DFT results

H4SnP2F2 (C2/m, #12), -3% biaxial strain in the (001) plane
functional: DFT (LDA)
min. optical phonon freq. at Γ (imag. as negative): 40.71 cm⁻¹

Pt4Pd3Si (I4/mmm)
functional: DFT-PBEsol
min. optical phonon freq. at Γ (imag. as negative): 74.29 cm⁻¹

Rb2UO4 (Cmmm, #65)
functional: DFT-r2SCAN
min. optical phonon freq. at Γ (imag. as negative): 48.93 cm⁻¹
average high-frequency dielectric constant: 2.751
mean long-wavelength refractive index: 1.659

ZrNb2Mo (P4/mmm, #123)
functional: DFT-HSE06
min. optical phonon freq. at Γ (imag. as negative): 110.7 cm⁻¹

AgTlSSe (I212121)
functional: DFT-r2SCAN
min. optical phonon freq. at Γ (imag. as negative): 20.33 cm⁻¹

SrAuAs (P-6m2, #187), on the lattice of SrAuP
functional: DFT-r2SCAN
min. optical phonon freq. at Γ (imag. as negative): 48.18 cm⁻¹

Ag2MgGeSeTe3 (Cm)
functional: PET-MAD-S 1.6 (machine-learned potential)
min. optical phonon freq. at Γ (imag. as negative): 36.99 cm⁻¹

Y2ZrAl6 (P6/mmm)
functional: DFT-PBEsol
min. optical phonon freq. at Γ (imag. as negative): 128.9 cm⁻¹
phonon-limited basal-plane resistivity at 300 K: 31.61 micro-ohm cm
c-axis ρ_e-ph at 300 K: 9.065 micro-ohm cm
total EPC strength λ: 0.239
electron mean free path at 300 K: 10.62 nm

Mg2Zn3Se4Te (R3m, #160), -3.6% uniaxial strain along [1-100], other dimensions held
functional: DFT-r2SCAN
min. optical phonon freq. at Γ (imag. as negative): 25.86 cm⁻¹

InAl4N2P3 (R3m, #160), +3% biaxial strain in the (10-10) plane, other dimensions held
functional: DFT-r2SCAN
min. optical phonon freq. at Γ (imag. as negative): 61.01 cm⁻¹

L12 Ni3Ge, -3% biaxial strain in the (111) plane
functional: DFT-r2SCAN
min. optical phonon freq. at Γ (imag. as negative): 162.9 cm⁻¹

Ag2SI4 (I4/m)
functional: DFT-r2SCAN
min. optical phonon freq. at Γ (imag. as negative): 32.33 cm⁻¹
average high-frequency dielectric constant: 6.626
mean long-wavelength refractive index: 2.574

CuIn4AlTe8 (P-42m, #111)
functional: DFT (LDA)
min. optical phonon freq. at Γ (imag. as negative): 32.85 cm⁻¹

Zn5Cu4 (I4/mmm, #139), at 16 GPa
functional: DFT-PBEsol
min. optical phonon freq. at Γ (imag. as negative): 129.3 cm⁻¹

SrPb2SnO (P4/mmm, #123)
functional: MACE-MPA-0 (machine-learned potential)
min. optical phonon freq. at Γ (imag. as negative): -129.2 cm⁻¹

Sn4Si3C (P3m1)
functional: DFT-r2SCAN
min. optical phonon freq. at Γ (imag. as negative): 47.02 cm⁻¹

Pd4Cu5 (I4/mmm, #139)
functional: MACE-MPA-0 (machine-learned potential)
min. optical phonon freq. at Γ (imag. as negative): 93.53 cm⁻¹

HgPb2ZnSeTe3 (Pmm2, #25)
functional: DFT-PBEsol
min. optical phonon freq. at Γ (imag. as negative): 14.79 cm⁻¹

La2TbAg (P4/mmm, #123)
functional: MACE-MPA-0 (machine-learned potential)
min. optical phonon freq. at Γ (imag. as negative): 56.62 cm⁻¹

Sc3ZnAl2 (P4/mmm), +3% biaxial strain in the (110) plane
functional: DFT-r2SCAN
min. optical phonon freq. at Γ (imag. as negative): 110.8 cm⁻¹

TeS (P1), -1% biaxial strain in the (001) plane
functional: DFT-PBEsol
min. optical phonon freq. at Γ (imag. as negative): 42.48 cm⁻¹

Sc2InC (R-3m, #166)
functional: DFT-r2SCAN
min. optical phonon freq. at Γ (imag. as negative): 84.74 cm⁻¹
phonon-limited basal-plane resistivity at 300 K: 14.00 micro-ohm cm
c-axis ρ_e-ph at 300 K: 249.0 micro-ohm cm
total EPC strength λ: 0.238
electron mean free path at 300 K: 14.19 nm

Heusler YAu2In (Fm-3m)
functional: DFT-PBEsol
min. optical phonon freq. at Γ (imag. as negative): 69.25 cm⁻¹

HBr phase III (Cmc21), at 1.5 GPa
functional: HSE06+D3
min. optical phonon freq. at Γ (imag. as negative): 51.10 cm⁻¹